Computed values

MgZn2(AsO4)2 (P21/c, #14), Va_Mg | r²SCAN with HSE06 band edges (remark: further charges may be stable) | number of unpaired electrons (q = +3) 1 | number of unpaired electrons (q = -1) 1 | number of unpaired electrons (q = -2) 0.00
K3P6N11 (P4132), interstitial N | r²SCAN with HSE06 band edges | number of unpaired electrons (q = +2) 1 | number of unpaired electrons (q = +1) 0.00 | number of unpaired electrons (q = 0) 1 | number of unpaired electrons (q = -1) 0.00 | number of unpaired electrons (q = -3) 0.00
Sr2AlNbO6 (strontium aluminum niobium oxide) (Fm-3m, #225), substitutional vanadium impurity at the Nb site | r²SCAN with HSE06 band edges | number of unpaired electrons (q = +2) 0.00 | number of unpaired electrons (q = +1) 1 | number of unpaired electrons (q = 0) 0.00 | number of unpaired electrons (q = -1) 1 | number of unpaired electrons (q = -2) 2
MgCuP (magnesium copper phosphide) (Pnma, #62), Va_P | r²SCAN with HSE06 band edges | number of unpaired electrons (q = +1) 0.00 | number of unpaired electrons (q = 0) 1
Al2MoO6 (aluminum molybdenum oxide) (P42/mnm, #136), Mg_Al | r²SCAN with HSE06 band edges (remark: further charges may be stable) | number of unpaired electrons (q = 0) 1 | number of unpaired electrons (q = -1) 0.00
2H-WSe2, W_i | r²SCAN+rVV10 with HSE06 band edges | number of unpaired electrons (q = +3) 3 | number of unpaired electrons (q = +2) 0.00 | number of unpaired electrons (q = +1) 1 | number of unpaired electrons (q = 0) 0.00 | number of unpaired electrons (q = -1) 1 | number of unpaired electrons (q = -2) 0.00
VRuAs (vanadium ruthenium arsenide) (F-43m, #216), O_As | r²SCAN with HSE06 band edges | number of unpaired electrons (q = +1) 0.00 | number of unpaired electrons (q = 0) 1 | number of unpaired electrons (q = -1) 0.00
Cd2ZnTe3 (cadmium zinc telluride) (Cc, #9), Te_Cd, site 4a at 0.0 0.25 0.5 | r²SCAN+rVV10 with HSE06 band edges | number of unpaired electrons (q = +2) 0.00 | number of unpaired electrons (q = +1) 1 | number of unpaired electrons (q = 0) 0.00 | number of unpaired electrons (q = -1) 1 | number of unpaired electrons (q = -2) 0.00
příbramite (CuSbSe2) (Pnma, #62), Cu_Sb | r²SCAN+rVV10 with HSE06 band edges (remark: further charges may be stable) | number of unpaired electrons (q = -1) 1 | number of unpaired electrons (q = -2) 0.00 | number of unpaired electrons (q = -4) 0.00
ilmenite-type ZnTiO3 (R-3), Ti on Zn's site | r²SCAN with HSE06 band edges (remark: further charges may be stable) | number of unpaired electrons (q = +2) 0.00 | number of unpaired electrons (q = +1) 1 | number of unpaired electrons (q = 0) 2 | number of unpaired electrons (q = -1) 3
CaAl4S7 (calcium aluminum sulfide) (Pmn21, #31), La_Ca | r²SCAN with HSE06 band edges (remark: further charges may be stable) | number of unpaired electrons (q = +1) 0.00 | number of unpaired electrons (q = 0) 1
Y2TeSe2 (Immm, #71), N_Te | r²SCAN+rVV10 with HSE06 band edges (remark: further charges may be stable) | number of unpaired electrons (q = 0) 1 | number of unpaired electrons (q = -1) 0.00
Mo2O4(P2O7) (Pnma, #62), Nb_Mo, site 4c at 0.25 0.25 0.48 | r²SCAN with HSE06 band edges | number of unpaired electrons (q = +2) 1 | number of unpaired electrons (q = +1) 0.00 | number of unpaired electrons (q = -1) 0.00
LaBiO4 (lanthanum bismuth oxide) (C2/c, #15), Mg_La | r²SCAN with HSE06 band edges (remark: further charges may be stable) | number of unpaired electrons (q = +3) 0.00 | number of unpaired electrons (q = +2) 1 | number of unpaired electrons (q = -1) 0.00
Y2Mo3O12 (P-421m), Mg on Y's site | r²SCAN with HSE06 band edges | number of unpaired electrons (q = +1) 0.00 | number of unpaired electrons (q = 0) 1 | number of unpaired electrons (q = -1) 0.00
barytocalcite Ba0.5Ca0.5CO3, La_Ba | r²SCAN with HSE06 band edges | number of unpaired electrons (q = +1) 0.00 | number of unpaired electrons (q = -1) 0.00 | number of unpaired electrons (q = -2) 1 | number of unpaired electrons (q = -3) 0.00